First-principles data

Calculations on Ni<sub>2</sub>TaB<sub>4</sub> (Immm) with HSE06 yield a unit cell volume (Z = 2) of 119.5 Å³.
Calculations on ZnBeSi2N4 (I-4) with r²SCAN yield a cell volume (16 atoms) of 148.5 Å³ and a volume per atom of 9.280 Å³.
Calculations on NbTa<sub>2</sub>Ti<sub>8</sub> (C2/m) with r²SCAN yield a unit cell volume of 387.0 Å³ and a number of atoms in the cell of 22.
Calculations on ilmenite-type zinc metasilicate with r²SCAN yield a cell volume V (hexagonal axes) of 268.8 Å³ and a number of formula units Z of 6.
Calculations on YAG (Y3Al5O12) (Ia-3d) with r²SCANh yield a volume of the conventional unit cell (160 atoms) of 1722 Å³ and a volume per atom of 10.76 Å³.
With GGA-PBE, we obtain for NiRu<sub>3</sub> (Pmmm) a volume of the unit cell (4 atoms) of 52.81 Å³.
Calculations on TaTi<sub>2</sub>C (P6<sub>3</sub>/mmc) with PET-MAD-S 1.6 (machine-learned potential) yield a volume of the conventional unit cell of 114.7 Å³, a number of formula units Z of 2 and a volume per atom of 14.33 Å³.
Calculations on Sr2FePtO6 (P4/mmm) with SevenNet-l3i5 (machine-learned potential) yield a conventional cell volume of 126.7 Å³, a number of atoms in the cell of 10 and a volume per atom of 12.67 Å³.